Simulation summary

## CaZrIr4Si4 in P4/mmm, No. 123
r²SCAN results
absorption cross section per particle volume (C_abs/V) for a small sphere immersed in water, 400 to 700 nm: 16 μm²/μm³
absorption cross section per particle volume (C_abs/V) for a small sphere immersed in water, 700 to 1350 nm: 5.7 μm²/μm³

## Sr2RuGaN in P4/mmm, No. 123
r²SCAN results
absorption cross section per particle volume (C_abs/V) for a small sphere immersed in water, 400 to 700 nm: 38 μm²/μm³
absorption cross section per particle volume (C_abs/V) for a small sphere immersed in water, 700 to 1350 nm: 5.8 μm²/μm³

## Ti5Mn4Al in P4/mmm, No. 123
r²SCAN results
absorption cross section per particle volume (C_abs/V) for a small sphere immersed in water, 400 to 700 nm: 9.5 μm²/μm³
absorption cross section per particle volume (C_abs/V) for a small sphere immersed in water, 700 to 1350 nm: 4.5 μm²/μm³

## Y4Ru2Au in R-3m
r²SCAN results
absorption cross section per particle volume (C_abs/V) for a small sphere immersed in water, 400 to 700 nm: 19 μm²/μm³
absorption cross section per particle volume (C_abs/V) for a small sphere immersed in water, 700 to 1350 nm: 4.7 μm²/μm³

## Hf2Co3Si in P63/mmc
r²SCAN results
absorption cross section per particle volume (C_abs/V) for a small sphere immersed in water, 400 to 700 nm: 12 μm²/μm³
absorption cross section per particle volume (C_abs/V) for a small sphere immersed in water, 700 to 1350 nm: 3.8 μm²/μm³

## Y2Pd in Pnma, No. 62
r²SCAN results
absorption cross section per particle volume (C_abs/V) for a small sphere immersed in water, 400 to 700 nm: 22 μm²/μm³
absorption cross section per particle volume (C_abs/V) for a small sphere immersed in water, 700 to 1350 nm: 6.8 μm²/μm³

## Nb13W3 in Amm2, No. 38
r²SCAN results
absorption cross section per particle volume (C_abs/V) for a small sphere immersed in water, 400 to 700 nm: 12 μm²/μm³
absorption cross section per particle volume (C_abs/V) for a small sphere immersed in water, 700 to 1350 nm: 4.7 μm²/μm³

## NbWMo14 in P4/mmm, No. 123
r²SCAN results
absorption cross section per particle volume (C_abs/V) for a small sphere immersed in water, 400 to 700 nm: 9.2 μm²/μm³
absorption cross section per particle volume (C_abs/V) for a small sphere immersed in water, 700 to 1350 nm: 4.3 μm²/μm³

## LaCu5Ga2 in Immm, No. 71
r²SCAN results
absorption cross section per particle volume (C_abs/V) for a small sphere immersed in water, 400 to 700 nm: 25 μm²/μm³
absorption cross section per particle volume (C_abs/V) for a small sphere immersed in water, 700 to 1350 nm: 3.1 μm²/μm³

## Ti4AgAu in P4/mmm
r²SCAN results
absorption cross section per particle volume (C_abs/V) for a small sphere immersed in water, 400 to 700 nm: 14 μm²/μm³
absorption cross section per particle volume (C_abs/V) for a small sphere immersed in water, 700 to 1350 nm: 3.9 μm²/μm³

## La2CoAgC in P4/mmm, No. 123
r²SCAN results
absorption cross section per particle volume (C_abs/V) for a small sphere immersed in water, 400 to 700 nm: 21 μm²/μm³
absorption cross section per particle volume (C_abs/V) for a small sphere immersed in water, 700 to 1350 nm: 7.2 μm²/μm³

## LaMg5Ag4 in P4/mmm, No. 123
r²SCAN results
absorption cross section per particle volume (C_abs/V) for a small sphere immersed in water, 400 to 700 nm: 13 μm²/μm³
absorption cross section per particle volume (C_abs/V) for a small sphere immersed in water, 700 to 1350 nm: 3.2 μm²/μm³

## Nb3PtN in Cmcm, No. 63
r²SCAN results
absorption cross section per particle volume (C_abs/V) for a small sphere immersed in water, 400 to 700 nm: 12 μm²/μm³
absorption cross section per particle volume (C_abs/V) for a small sphere immersed in water, 700 to 1350 nm: 3.8 μm²/μm³

## La2PdAu in Pmc21
r²SCAN results
absorption cross section per particle volume (C_abs/V) for a small sphere immersed in water, 400 to 700 nm: 22 μm²/μm³
absorption cross section per particle volume (C_abs/V) for a small sphere immersed in water, 700 to 1350 nm: 6.2 μm²/μm³

## MgFe2P2 in I4/mmm, No. 139
r²SCAN results
absorption cross section per particle volume (C_abs/V) for a small sphere immersed in water, 400 to 700 nm: 15 μm²/μm³
absorption cross section per particle volume (C_abs/V) for a small sphere immersed in water, 700 to 1350 nm: 5.7 μm²/μm³

## MnFeSi in P-62m
r²SCAN results
absorption cross section per particle volume (C_abs/V) for a small sphere immersed in water, 400 to 700 nm: 14 μm²/μm³
absorption cross section per particle volume (C_abs/V) for a small sphere immersed in water, 700 to 1350 nm: 3.8 μm²/μm³